Computed values

Hg2CdZnS4 (space group I-42m)
functional: r²SCAN + spin-orbit coupling
remark: The undoped crystal's own electrons and holes change the coefficient by 10 μV/K or more up to 10¹⁸ per cm³ at 900 K, and the second set's often at heavier doping and lower temperature too. Those values hang on the gap, and on giving electrons and holes the same relaxation time. r2SCAN usually makes a gap too narrow. HSE06 gives these bands a gap of 1.38 eV
thermopower S (undoped, T = 600 K): -454 uV/K
thermopower S (undoped, T = 900 K): -286 uV/K

Cd5SeTe4 (space group No. 160)
functional: PBEsol
lowest optical-branch frequency at the BZ center (negative for an imaginary mode): 20.92 cm⁻¹
mean phonon thermal conductivity κph at a temperature of 300 K: 4.399 W/m-K
κ_lat ⊥ c at 300 K: 4.445 W/m-K
average lattice thermal conductivity of the isotopically pure crystal at 300 K: 4.464 W/m-K

Pd2AuAgSn4 (space group No. 164)
functional: r2SCAN
formation energy from the elements: -0.27 eV atom⁻¹

CsTl2BiBr6 (space group No. 146)
functional: HSE06
calculated Eg^dir: 3.90 eV
calculated Eg (with SOC): 2.76 eV
calculated SOC-corrected minimum direct gap: 2.80 eV

amorphous Fe56Co20B16Ta8
functional: r2SCAN
remark: a learned potential made the glass
density: 8.836 g/cm³
mean number of nearest neighbours: 12.2
average bond length: 2.515 Å
formation energy: 0.0259 eV atom⁻¹

ScInN2 (space group No. 166)
functional: r2SCAN
average electron effective mass: 0.47 m0

Mg4Pt15Al (space group No. 123)
functional: r2SCAN
calculated Eg: 0.00 eV

MgB2Se2S2 (space group No. 8)
functional: r²SCAN+D3(BJ)-ATM
average electron effective mass: 0.55 m0